First-principles data

formula	space group	theory	result
Si	-	r2SCAN	unit cell volume (8 atoms) 161.3 Å³
Ge3N8Sn3	Pm	optB88-vdW	unit cell volume 205.7 Å³; number of formula units Z 1
CaY2CrO6	R-3	PET-OMat-S (machine-learned potential)	unit cell volume (hexagonal axes, 30 atoms) 393.0 Å³; volume per atom 13.10 Å³
Li2RuSi	I4/mmm	PBEsol	unit cell volume 210.2 Å³; number of atoms in the cell 16; volume per atom 13.14 Å³
Mg5S6Zn	P4/mmm	PBE+D3	unit cell volume 210.8 Å³; number of formula units Z 1; volume per atom 17.57 Å³
NiRu7	Fm-3m	LDA	unit cell volume (32 atoms) 413.8 Å³
InMo2N3	P-6m2	r2SCAN	unit cell volume 70.92 Å³; number of atoms in the cell 6
CaNb2O6	Pc	r2SCAN+U	unit cell volume 236.2 Å³; number of atoms in the cell 18; volume per atom 13.12 Å³
CaC2-type C2Y	-	MACE-MPA-0 (machine-learned potential)	unit cell volume 83.79 Å³; number of formula units Z 2
damiaoite (In2Pt)	-	r2SCAN	unit cell volume (12 atoms) 262.4 Å³
Ca2Y2CAs2	P-6m2	PBEsol	unit cell volume (7 atoms) 176.0 Å³
BePbS2	Pmc21	r2SCAN+SOC	unit cell volume (8 atoms) 188.3 Å³
SrAu2P	I-4m2	PBEsol	unit cell volume (8 atoms) 179.0 Å³
SrTe3Ti	P63/mmc	MACE-MPA-0 (machine-learned potential)	unit cell volume 303.8 Å³; number of atoms in the cell 10
AgAuBr2Cl2	P-1	r2SCAN+D3(BJ)-ATM+SOC	unit cell volume 316.4 Å³; number of atoms in the cell 12
HKS	R3m	PBEsol	unit cell volume (hexagonal axes) 201.0 Å³; number of atoms in the cell 9; volume per atom 22.33 Å³